Computed values

NaBa3SbO6 in R-3c, element: Sb by r2SCAN, harmonic, at constant volume => CV(298 K) from r2SCAN harmonic phonons 232 J/(mol K)
KAgS in P63/mmc, element: K by r2SCAN, harmonic, at constant volume => CV(298 K) from r2SCAN harmonic phonons 71.7 J/(mol K)
NaAuSe in Pnma, element: Na by r2SCAN+rVV10, harmonic, at constant volume => CV(298 K) from r2SCAN harmonic phonons 72.3 J/(mol K)
Ca4NiO6 in R-3c, element: Ca by r2SCAN, harmonic, at constant volume => CV(298 K) from r2SCAN harmonic phonons 218 J/(mol K)
Rb4(N3)3I in Im-3 by r2SCAN+rVV10, harmonic, at constant volume => CV(298 K) from r2SCAN harmonic phonons 267 J/(mol K)
Rb2K2CdP2 in R-3m by r2SCAN+rVV10, harmonic, at constant volume => CV(298 K) from r2SCAN harmonic phonons 168.7 J/(mol K)
diberyllium carbide (Be2C) in Fm-3m by r2SCAN+rVV10, harmonic, at constant volume => CV(298 K) from r2SCAN harmonic phonons 37.5 J/(mol K); vs measured: heat capacity = 41.97 J/(mol K) (CaF2 type)
Ag2GaTe2I in I-4m2, element: Ag by r2SCAN, harmonic, at constant volume => CV(298 K) from r2SCAN harmonic phonons 145.8 J/(mol K)
Hf8Pd7BeSn8 in F-43m, element: Sn by r2SCAN, harmonic, at constant volume => CV(298 K) from r2SCAN harmonic phonons 571 J/(mol K)
VAlB4 in Immm by r2SCAN, harmonic, at constant volume => CV(298 K) from r2SCAN harmonic phonons 89.4 J/(mol K)
ThAl2 in P6/mmm by r2SCAN, harmonic, at constant volume => CV(298 K) from r2SCAN harmonic phonons 67.8 J/(mol K)
YAl2 in Fd-3m by r2SCAN, harmonic, at constant volume => CV(298 K) from r2SCAN harmonic phonons 68.4 J/(mol K)